Computed values

* Cd2AsP3 (C2): PET-MAD-S 1.6 (machine-learned potential) unit cell volume 279.6 Å³, number of formula units Z 2